Simulation summary

Task: estimate the r2SCAN result for the iron ruthenium sulfide Fe8RuS8 (space group Fm-3m, cubic).
Answer: B/G ratio 1.95, longitudinal speed of sound 5.48 km s⁻¹, shear wave velocity 3.02 km s⁻¹, average sound velocity 3.37 km s⁻¹, Debye characteristic temperature 396 K and κ_ph,min 1.0 W/m·K

Q: What does r2SCAN+rVV10 give for C3H9ClN2O2 (space group P21)?
A: The B/G ratio is 3.27, the longitudinal speed of sound is 4.32 km s⁻¹, the shear wave velocity is 2.01 km s⁻¹, the average sound velocity is 2.27 km s⁻¹, the Debye characteristic temperature is 324 K and the κ_ph,min is 1.1 W/m·K.

Q: What does r2SCAN give for Y4SbAsS2 (space group P2/m, monoclinic) (remark: metallic, and in good metals electrons carry most of the heat)?
A: The B/G ratio is 1.55, the longitudinal speed of sound is 5.36 km s⁻¹, the shear wave velocity is 3.16 km s⁻¹, the average sound velocity is 3.50 km s⁻¹, the Debye characteristic temperature is 360 K and the κ_ph,min is 0.78 W/m·K.

Task: estimate the r2SCAN result for Y4IrAl12 intermetallic (space group Im-3m, cubic) (remark: metallic, and in good metals electrons carry most of the heat).
Answer: B/G ratio 1.29, longitudinal speed of sound 6.43 km s⁻¹, shear wave velocity 3.97 km s⁻¹, average sound velocity 4.38 km s⁻¹, Debye characteristic temperature 490 K and κ_ph,min 1.1 W/m·K

Task: estimate the r2SCAN+rVV10 result for Ca2ZnSbAs (space group P21/m).
Answer: B/G ratio 2.26, longitudinal speed of sound 3.75 km s⁻¹, shear wave velocity 1.98 km s⁻¹, average sound velocity 2.21 km s⁻¹, Debye characteristic temperature 219 K and κ_ph,min 0.47 W/m·K

Q: What does r2SCAN give for La6GaAl intermetallic (space group I4/mmm, tetragonal) (remark: metallic, and in good metals electrons carry most of the heat)?
A: The B/G ratio is 2.02, the longitudinal speed of sound is 3.10 km s⁻¹, the shear wave velocity is 1.69 km s⁻¹, the average sound velocity is 1.89 km s⁻¹, the Debye characteristic temperature is 175 K and the κ_ph,min is 0.35 W/m·K.

Task: estimate the r2SCAN result for LaNiRhIn intermetallic (space group Pmma, orthorhombic) (remark: metallic, and in good metals electrons carry most of the heat).
Answer: B/G ratio 3.24, longitudinal speed of sound 3.72 km s⁻¹, shear wave velocity 1.74 km s⁻¹, average sound velocity 1.96 km s⁻¹, Debye characteristic temperature 214 K and κ_ph,min 0.54 W/m·K

Q: What does r2SCAN give for the bismuth tantalum oxide BiTa3O9 (space group P21/m, monoclinic)?
A: The B/G ratio is 1.45, the longitudinal speed of sound is 5.10 km s⁻¹, the shear wave velocity is 3.06 km s⁻¹, the average sound velocity is 3.38 km s⁻¹, the Debye characteristic temperature is 429 K and the κ_ph,min is 1.1 W/m·K.

Q: What does r2SCAN give for BaCaAu2Sn2 intermetallic (space group P-3m1, trigonal) (remark: metallic, and in good metals electrons carry most of the heat)?
A: The B/G ratio is 1.68, the longitudinal speed of sound is 3.47 km s⁻¹, the shear wave velocity is 2.00 km s⁻¹, the average sound velocity is 2.22 km s⁻¹, the Debye characteristic temperature is 220 K and the κ_ph,min is 0.46 W/m·K.

Q: What does r2SCAN give for Nb2MnNi3 (space group P63/mmc) (remark: metallic, and in good metals electrons carry most of the heat)?
A: The B/G ratio is 1.89, the longitudinal speed of sound is 6.19 km s⁻¹, the shear wave velocity is 3.45 km s⁻¹, the average sound velocity is 3.84 km s⁻¹, the Debye characteristic temperature is 484 K and the κ_ph,min is 1.3 W/m·K.

Q: What does r2SCAN give for HgCdOSe (space group Pca21)?
A: The B/G ratio is 4.30, the longitudinal speed of sound is 3.17 km s⁻¹, the shear wave velocity is 1.34 km s⁻¹, the average sound velocity is 1.51 km s⁻¹, the Debye characteristic temperature is 162 K and the κ_ph,min is 0.42 W/m·K.

Q: What does r2SCAN give for SrGe2P2 (space group P42mc, tetragonal)?
A: The B/G ratio is 1.80, the longitudinal speed of sound is 4.85 km s⁻¹, the shear wave velocity is 2.74 km s⁻¹, the average sound velocity is 3.04 km s⁻¹, the Debye characteristic temperature is 316 K and the κ_ph,min is 0.70 W/m·K.

Task: estimate the r2SCAN result for TaNi2Zn intermetallic (space group Fm-3m, cubic) (remark: metallic, and in good metals electrons carry most of the heat).
Answer: B/G ratio 3.66, longitudinal speed of sound 4.92 km s⁻¹, shear wave velocity 2.20 km s⁻¹, average sound velocity 2.48 km s⁻¹, Debye characteristic temperature 316 K and κ_ph,min 0.95 W/m·K

Q: What does r2SCAN give for the yttrium platinum selenide Y6PtSe5 (space group C2/m, monoclinic) (remark: metallic, and in good metals electrons carry most of the heat)?
A: The B/G ratio is 1.49, the longitudinal speed of sound is 4.45 km s⁻¹, the shear wave velocity is 2.65 km s⁻¹, the average sound velocity is 2.93 km s⁻¹, the Debye characteristic temperature is 301 K and the κ_ph,min is 0.64 W/m·K.

Q: What does r2SCAN give for V5Ru6Zn intermetallic (space group Cmmm, orthorhombic) (remark: metallic, and in good metals electrons carry most of the heat)?
A: The B/G ratio is 2.33, the longitudinal speed of sound is 6.45 km s⁻¹, the shear wave velocity is 3.37 km s⁻¹, the average sound velocity is 3.78 km s⁻¹, the Debye characteristic temperature is 474 K and the κ_ph,min is 1.3 W/m·K.

Task: estimate the r2SCAN+U result for the yttrium magnesium nickel oxide Y2MgNiO6 (space group R-3, rhombohedral).
Answer: B/G ratio 2.21, longitudinal speed of sound 6.85 km s⁻¹, shear wave velocity 3.64 km s⁻¹, average sound velocity 4.07 km s⁻¹, Debye characteristic temperature 551 K and κ_ph,min 1.6 W/m·K

Task: estimate the r2SCAN result for GeF3 (space group Fm-3m, cubic).
Answer: B/G ratio 3.61, longitudinal speed of sound 5.37 km s⁻¹, shear wave velocity 2.42 km s⁻¹, average sound velocity 2.73 km s⁻¹, Debye characteristic temperature 320 K and κ_ph,min 0.88 W/m·K

Q: What does r2SCAN give for CaAu2ZnGa intermetallic (space group I-4m2, tetragonal) (remark: metallic, and in good metals electrons carry most of the heat)?
A: The B/G ratio is 7.19, the longitudinal speed of sound is 3.17 km s⁻¹, the shear wave velocity is 1.09 km s⁻¹, the average sound velocity is 1.24 km s⁻¹, the Debye characteristic temperature is 135 K and the κ_ph,min is 0.40 W/m·K.

Q: What does r2SCAN+rVV10 give for the potassium platinum telluride KPt2Te3 (space group R-3m, rhombohedral)?
A: The B/G ratio is 1.97, the longitudinal speed of sound is 2.60 km s⁻¹, the shear wave velocity is 1.43 km s⁻¹, the average sound velocity is 1.60 km s⁻¹, the Debye characteristic temperature is 154 K and the κ_ph,min is 0.32 W/m·K.

Q: What does r2SCAN give for Na3AlH6 (space group Fm-3m)?
A: The B/G ratio is 2.00, the longitudinal speed of sound is 6.01 km s⁻¹, the shear wave velocity is 3.29 km s⁻¹, the average sound velocity is 3.67 km s⁻¹, the Debye characteristic temperature is 486 K and the κ_ph,min is 1.4 W/m·K.

Q: What does r2SCAN+rVV10 give for Ba4AsP2 (space group I-42d) (remark: metallic, and in good metals electrons carry most of the heat)?
A: The B/G ratio is 2.50, the longitudinal speed of sound is 3.39 km s⁻¹, the shear wave velocity is 1.73 km s⁻¹, the average sound velocity is 1.94 km s⁻¹, the Debye characteristic temperature is 179 K and the κ_ph,min is 0.37 W/m·K.

Q: What does r2SCAN give for the tantalum vanadium boride TaVB3 (space group Cmcm, orthorhombic) (remark: metallic, and in good metals electrons carry most of the heat)?
A: The B/G ratio is 1.29, the longitudinal speed of sound is 8.01 km s⁻¹, the shear wave velocity is 4.95 km s⁻¹, the average sound velocity is 5.46 km s⁻¹, the Debye characteristic temperature is 779 K and the κ_ph,min is 2.3 W/m·K.